Fd-3m ZrMo2(100) on Cmcm InPO4(011)
functional: r2SCAN+rVV10 with HSE06 band edges
remark: this method failed a lab check: a barrier's change between two metals on one substrate
n-type Schottky barrier: 0.74 eV
p-type Schottky barrier: 3.79 eV

tetragonal TiAl<sub>3</sub>(112)/post-perovskite CaPtO<sub>3</sub>(110) interface, lattice match 2
functional: r2SCAN+rVV10 with HSE06 band edges
remark: this method failed a lab check: a barrier's change between two metals on one substrate
n-type Schottky barrier: 2.13 eV
p-type Schottky barrier: 0.982 eV

tetragonal WB(001)/t-HfO<sub>2</sub>(001) interface
functional: r2SCAN+rVV10 with HSE06 band edges
remark: this method failed a lab check: a barrier's change between two metals on one substrate
n-type Schottky barrier: 1.63 eV
p-type Schottky barrier: 4.68 eV

Ir(111) in contact with AlF<sub>3</sub>(10−10)
functional: r2SCAN+rVV10 with HSE06 band edges
n-type Schottky barrier: 3.15 eV

PtSi/Si(100) interface, with Al segregated at the interface
functional: r2SCAN with HSE06 band edges
remark: this method failed its lab check
n-type Schottky barrier: 0.83 eV
p-type Schottky barrier: 0.29 eV

Ir/GaN(10-10) interface
functional: r2SCAN with HSE06 band edges
remark: this method failed its lab check
n-type Schottky barrier: 1.51 eV
p-type Schottky barrier: 1.64 eV
experiment: Ir on GaN: Schottky barrier for electrons = 0.69 eV

Ta(110) in contact with polar orthorhombic hafnia-structured ZrO<sub>2</sub>(100)
functional: r2SCAN+rVV10 with HSE06 band edges
n-type Schottky barrier: 1.28 eV

TaMoN/c-BN(110) interface
functional: r2SCAN with HSE06 band edges
remark: this method failed its lab check
n-type Schottky barrier: 3.16 eV
p-type Schottky barrier: 2.63 eV

hexagonal Hf(0001)/tetragonal PbTiO<sub>3</sub>(100) interface
functional: r2SCAN+rVV10 with HSE06 band edges
remark: this method failed a lab check: a barrier's change between two metals on one substrate
n-type Schottky barrier: 0.17 eV
p-type Schottky barrier: 2.69 eV

Ru2Si on Si(111), with segregated Ca
functional: r2SCAN with HSE06 band edges
remark: this method failed its lab check
n-type Schottky barrier: 0.38 eV
p-type Schottky barrier: 0.74 eV

orthorhombic LaRh(010)/tetragonal BaO<sub>2</sub>(001) interface
functional: r2SCAN+rVV10 with HSE06 band edges
remark: this method failed a lab check: a barrier's change between two metals on one substrate
n-type Schottky barrier: 0.436 eV
p-type Schottky barrier: 3.42 eV

Bi(0001) on BaO-ended BaZrO3(001) (cubic perovskite structure)
functional: r2SCAN+rVV10 with HSE06 band edges
n-type Schottky barrier: 2.60 eV

P63/mmc Sr(0001) on R-3 SbI3(0001)
functional: r2SCAN+rVV10 with HSE06 band edges
remark: this method failed a lab check: a barrier's change between two metals on one substrate
n-type Schottky barrier: 0.418 eV
p-type Schottky barrier: 1.77 eV

Cr<sub>3</sub>Si/Si(100) interface, with Ba segregated at the interface
functional: r2SCAN with HSE06 band edges
remark: this method failed its lab check
n-type Schottky barrier: 0.36 eV
p-type Schottky barrier: 0.76 eV

cubic YZn(110)/orthorhombic SrCO<sub>3</sub>(001) interface, lattice match 4
functional: r2SCAN+rVV10 with HSE06 band edges
remark: this method failed a lab check: a barrier's change between two metals on one substrate
n-type Schottky barrier: 0.824 eV
p-type Schottky barrier: 5.58 eV

TiSi on Ge(001)
functional: r2SCAN with HSE06 band edges
n-type Schottky barrier: 0.501 eV
p-type Schottky barrier: 0.151 eV

ScP/GaAs(110) interface
functional: r2SCAN with HSE06 band edges
remark: this method failed its lab check
n-type Schottky barrier: 0.72 eV
p-type Schottky barrier: 0.50 eV

Fm-3m ZrN(100) on P4/nmm AgLaOS(001)
functional: r2SCAN+rVV10 with HSE06 band edges
remark: this method failed a lab check: a barrier's change between two metals on one substrate
n-type Schottky barrier: 0.29 eV
p-type Schottky barrier: 2.11 eV

orthorhombic Nb<sub>2</sub>B<sub>3</sub>(010)/tetragonal ZnF<sub>2</sub>(110) interface
functional: r2SCAN+rVV10 with HSE06 band edges
remark: this method failed a lab check: a barrier's change between two metals on one substrate
n-type Schottky barrier: 0.885 eV
p-type Schottky barrier: 5.27 eV

R32 Ni3S2(10-11) on I41/a BaWO4(001)
functional: r2SCAN+rVV10 with HSE06 band edges
remark: this method failed a lab check: a barrier's change between two metals on one substrate
n-type Schottky barrier: 2.09 eV
p-type Schottky barrier: 4.13 eV

ZrC/AlGaN<sub>2</sub>(000-1) interface
functional: r2SCAN with HSE06 band edges
remark: this method failed its lab check
n-type Schottky barrier: 0.22 eV
p-type Schottky barrier: 3.96 eV

cubic ScAs(100)/cubic RuS<sub>2</sub>(100) interface
functional: r2SCAN+rVV10 with HSE06 band edges
remark: this method failed a lab check: a barrier's change between two metals on one substrate
n-type Schottky barrier: 0.317 eV
p-type Schottky barrier: 1.43 eV

Nb<sub>5</sub>Si<sub>3</sub>/SiGe(100) interface
functional: r2SCAN with HSE06 band edges
n-type Schottky barrier: 0.47 eV
p-type Schottky barrier: 0.57 eV

Fm-3m TaC(100) on I-4 BAsO4(100)
functional: r2SCAN+rVV10 with HSE06 band edges
remark: this method failed a lab check: a barrier's change between two metals on one substrate
n-type Schottky barrier: 1.64 eV
p-type Schottky barrier: 5.10 eV